Within r2SCAN meta-GGA, C2 La2 Mo1 [Pnma] is found to have an energy above the ground-state hull of 34 meV atom⁻¹, a cohesive energy of 5.98 eV per atom, a density of states at the Fermi level of 0.51 per eV per atom, a γ$_{band}$ of 6.05 mJ/(mol K²) and a crystal density of 6.63 g cm⁻³. Co6 Fe2 Ni1 Y3 [R$\bar{3}$m] was studied in r2SCAN meta-GGA, where its energy above the ground-state hull equals 83 meV atom⁻¹, its cohesive energy equals 4.68 eV per atom, its density of states at the Fermi level equals 0.67 per eV per atom, its γ$_{band}$ equals 19.1 mJ/(mol K²) and its crystal density equals 7.37 g cm⁻³. Within r2SCAN meta-GGA, Ir2 Ti3 Zn3 [P$\bar{6}$2m] is found to have an energy above the ground-state hull of 51 meV atom⁻¹, a cohesive energy of 4.65 eV per atom, a density of states at the Fermi level of 0.56 per eV per atom, a γ$_{band}$ of 10.56 mJ/(mol K²), a crystal density of 9.61 g cm⁻³ and a formation energy with SOC of -0.561 eV per atom. Within r2SCAN+U, Ca2 Fe1 O6 Pd1 [C2/m] is found to have an energy above the ground-state hull of 63 meV atom⁻¹, a density of states at the Fermi level of 0.38 per eV per atom, a γ$_{band}$ of 9.0 mJ/(mol K²) and a crystal density of 5.00 g cm⁻³. Within r2SCAN meta-GGA, Fe1 Ge1 Ni14 [Amm2] is found to have an energy above the ground-state hull of 66 meV atom⁻¹, a cohesive energy of 4.63 eV per atom, a density of states at the Fermi level of 1.05 per eV per atom, a γ$_{band}$ of 39.4 mJ/(mol K²) and a crystal density of 9.15 g cm⁻³. Within r2SCAN meta-GGA, Au1 Ir1 Zn2 [I4/mmm] is found to have an energy above the ground-state hull of 33 meV atom⁻¹, a cohesive energy of 3.59 eV per atom, a density of states at the Fermi level of 0.25 per eV per atom, a γ$_{band}$ of 2.32 mJ/(mol K²), a crystal density of 14.97 g cm⁻³ and a formation energy with SOC of -0.213 eV per atom. Within r2SCAN meta-GGA, Ca2 Pt2 Y3 [C2/m] is found to have an energy above the ground-state hull of 32 meV atom⁻¹, a cohesive energy of 4.78 eV per atom, a density of states at the Fermi level of 0.58 per eV per atom, a γ$_{band}$ of 9.52 mJ/(mol K²), a crystal density of 6.18 g cm⁻³ and a formation energy with SOC of -0.778 eV per atom. Sr4FeSnO8 [P4/mmm] was studied in r2SCAN+U, where its energy above the ground-state hull equals 17 meV atom⁻¹, its density of states at the Fermi level equals 0.04 per eV per atom, its γ$_{band}$ equals 1.4 mJ/(mol K²), its crystal density equals 5.50 g cm⁻³ and its formation energy with SOC equals -2.603 eV per atom.